Mg5PdGa4 (space group P4/mmm) / DFT-r2SCAN / Pd 4d orbital occupancy per atom 9.6 / DOS-weighted average of E − E_F over occupied Pd 4d states -3.33 eV / Ga 4s orbital occupancy per atom 1.6 / DOS-weighted average of E − E_F over occupied Ga 4s states -6.00 eV / Ga 4p orbital occupancy per atom 2.8 / DOS-weighted average of E − E_F over occupied Ga 4p states -3.05 eV
BaMg6Ga2 (space group P4/mmm) / DFT-r2SCAN / Ba 5p orbital occupancy per atom 6.0 / DOS-weighted average of E − E_F over occupied Ba 5p states -13.55 eV / Ga 4s orbital occupancy per atom 1.5 / DOS-weighted average of E − E_F over occupied Ga 4s states -6.03 eV / Ga 4p orbital occupancy per atom 3.3 / DOS-weighted average of E − E_F over occupied Ga 4p states -1.79 eV
LaMg6Cu6 (space group Immm) / DFT-r2SCAN / La 5d orbital occupancy per atom 3.2 / DOS-weighted average of E − E_F over occupied La 5d states -1.75 eV / La 4f orbital occupancy per atom 0.1 / DOS-weighted average of E − E_F over occupied La 4f states -1.70 eV / Cu 3d orbital occupancy per atom 9.8 / DOS-weighted average of E − E_F over occupied Cu 3d states -3.01 eV
KZrSe2F (space group P21/m) / r2SCAN+rVV10 / F 2p orbital occupancy per atom 5.6 / fluorine 2p band centre (filled states only, valence band top at zero) -5.19 eV
Ag2In2SiSe6 (space group Cc) / r2SCAN+rVV10 / Ag 4d orbital occupancy per atom 9.9 / silver 4d band centre (filled states only, valence band top at zero) -3.04 eV / In 5s orbital occupancy per atom 1.0 / indium 5s band centre (filled states only, valence band top at zero) -6.03 eV / In 5p orbital occupancy per atom 1.6 / Si 3p orbital occupancy per atom 2.3
orthorhombic CoFeSb4O12 (space group Cmmm, No. 65) / r2SCAN+U / Sb 5p orbital occupancy per atom 1.1 / antimony 5p band centre (filled states only, valence band top at zero) -6.73 eV / O 2p orbital occupancy per atom 5.1 / oxygen 2p band centre (filled states only, valence band top at zero) -4.53 eV
tetragonal CaAl2Cl8 (space group I41/acd, No. 142) / r2SCAN+rVV10 / Al 3p orbital occupancy per atom 1.5 / Cl 3p orbital occupancy per atom 5.5 / chlorine 3p band centre (filled states only, valence band top at zero) -1.43 eV
rhombohedral Zn2AlCr3Se8 (space group R-3m, No. 166) / DFT-r2SCAN / Zn 3d orbital occupancy per atom 10 / zinc 3d band centre (filled states only, valence band top at zero) -6.89 eV / Al 3p orbital occupancy per atom 1.7 / Cr 3d orbital occupancy per atom 4.7 / chromium 3d band centre (filled states only, valence band top at zero) -2.09 eV / Se 4p orbital occupancy per atom 4.8
cubic Ca2RhAg (space group Fm-3m, No. 225) / DFT-r2SCAN / Rh 4d orbital occupancy per atom 9.0 / DOS-weighted average of E − E_F over occupied Rh 4d states -1.46 eV / Ag 4d orbital occupancy per atom 9.9 / DOS-weighted average of E − E_F over occupied Ag 4d states -5.08 eV
tetragonal Y5CSe4 (space group I4/mmm, No. 139) / DFT-r2SCAN / Y 4d orbital occupancy per atom 2.1 / C 2p orbital occupancy per atom 3.4 / DOS-weighted average of E − E_F over occupied C 2p states -1.98 eV / Se 4p orbital occupancy per atom 4.6 / DOS-weighted average of E − E_F over occupied Se 4p states -4.92 eV
rhombohedral Ta2Ru3Sn2 (space group R3m, No. 160) / DFT-r2SCAN / Ta 5d orbital occupancy per atom 3.7 / tantalum 5d band centre (filled states only, valence band top at zero) -2.83 eV / Ru 4d orbital occupancy per atom 7.5 / ruthenium 4d band centre (filled states only, valence band top at zero) -2.75 eV / Sn 5s orbital occupancy per atom 1.3 / tin 5s band centre (filled states only, valence band top at zero) -8.51 eV
orthorhombic Mn2RuSi (space group Pmm2, No. 25) / DFT-r2SCAN / Mn 3d orbital occupancy per atom 5.7 / DOS-weighted average of E − E_F over occupied Mn 3d states -2.79 eV / Ru 4d orbital occupancy per atom 7.6 / DOS-weighted average of E − E_F over occupied Ru 4d states -3.11 eV / Si 3p orbital occupancy per atom 3.0 / DOS-weighted average of E − E_F over occupied Si 3p states -4.63 eV
Fr3InBi2 (space group Ibam) / r2SCAN+rVV10 / In 5s orbital occupancy per atom 1.2 / indium 5s band centre (filled states only, valence band top at zero) -4.90 eV / In 5p orbital occupancy per atom 1.9 / Bi 6s orbital occupancy per atom 1.8 / bismuth 6s band centre (filled states only, valence band top at zero) -9.93 eV / Bi 6p orbital occupancy per atom 4.1
monoclinic Na3Cd2IrO6 (space group C2/m, No. 12) / DFT-r2SCAN / Cd 4d orbital occupancy per atom 9.9 / DOS-weighted average of E − E_F over occupied Cd 4d states -7.65 eV / Ir 5d orbital occupancy per atom 6.4 / DOS-weighted average of E − E_F over occupied Ir 5d states -4.24 eV / O 2p orbital occupancy per atom 5.1 / DOS-weighted average of E − E_F over occupied O 2p states -3.36 eV
monoclinic C7H6AgI2NS (space group P21/c, No. 14) / r2SCAN+rVV10 / H 1s orbital occupancy per atom 0.6 / hydrogen 1s band centre (filled states only, valence band top at zero) -6.92 eV / S 3p orbital occupancy per atom 3.6 / sulfur 3p band centre (filled states only, valence band top at zero) -5.03 eV / I 5p orbital occupancy per atom 5.6 / iodine 5p band centre (filled states only, valence band top at zero) -1.54 eV
monoclinic Sc8IrGa2 (space group C2/m, No. 12) / DFT-r2SCAN / Ga 4p orbital occupancy per atom 2.9 / DOS-weighted average of E − E_F over occupied Ga 4p states -2.04 eV
tetragonal PaAs2 (space group P4/nmm, No. 129) / DFT-r2SCAN / Pa 6d orbital occupancy per atom 3.0 / Pa 5f orbital occupancy per atom 1.7 / DOS-weighted average of E − E_F over occupied Pa 5f states -1.55 eV / As 4s orbital occupancy per atom 1.5 / DOS-weighted average of E − E_F over occupied As 4s states -10.84 eV / As 4p orbital occupancy per atom 3.3
tetragonal Nb4GaSb2 (space group I4/mcm, No. 140) / DFT-r2SCAN / Nb 4d orbital occupancy per atom 4.4 / DOS-weighted average of E − E_F over occupied Nb 4d states -2.22 eV / Ga 4s orbital occupancy per atom 0.9 / DOS-weighted average of E − E_F over occupied Ga 4s states -7.66 eV / Ga 4p orbital occupancy per atom 2.2 / DOS-weighted average of E − E_F over occupied Ga 4p states -3.56 eV
tetragonal Tl2V5O13 (space group I4mm, No. 107) / r2SCAN+U / O 2p orbital occupancy per atom 4.7 / oxygen 2p band centre (filled states only, valence band top at zero) -3.83 eV
tetragonal La2Pt4AlSi3 (space group P-4m2, No. 115) / DFT-r2SCAN / Al 3p orbital occupancy per atom 2.1 / DOS-weighted average of E − E_F over occupied Al 3p states -3.70 eV / Si 3p orbital occupancy per atom 2.8 / DOS-weighted average of E − E_F over occupied Si 3p states -3.91 eV
cubic tin (space group Fm-3m, No. 225) / DFT-r2SCAN / Sn 5s orbital occupancy per atom 1.7 / DOS-weighted average of E − E_F over occupied Sn 5s states -6.49 eV / Sn 5p orbital occupancy per atom 2.2 / DOS-weighted average of E − E_F over occupied Sn 5p states -3.42 eV
Pd6Au2Ga (space group P42/mnm) / DFT-r2SCAN / Pd 4d orbital occupancy per atom 9.4 / DOS-weighted average of E − E_F over occupied Pd 4d states -2.33 eV / Au 5d orbital occupancy per atom 9.7 / DOS-weighted average of E − E_F over occupied Au 5d states -4.13 eV / Ga 4s orbital occupancy per atom 1.2 / DOS-weighted average of E − E_F over occupied Ga 4s states -6.99 eV
monoclinic Ti6CO3N2 (space group C2/m, No. 12) / DFT-r2SCAN / N 2p orbital occupancy per atom 4.1 / DOS-weighted average of E − E_F over occupied N 2p states -6.06 eV
TlPb2NpBr8 (space group P2/m) / r2SCAN+U / Np 6d orbital occupancy per atom 1.7 / Np 5f orbital occupancy per atom 4.2 / neptunium 5f band centre (filled states only, valence band top at zero) -0.37 eV / Br 4p orbital occupancy per atom 5.4 / bromine 4p band centre (filled states only, valence band top at zero) -2.27 eV